Computed values

With MACE-MPA-0 (machine-learned potential), we obtain for L12 Ni3Ge in Pm-3m a formation energy of -0.28 eV per atom. As measured, Ni3Ge (Pm-3m) has a formation enthalpy of -117 kJ/mol, or -0.303 eV/atom.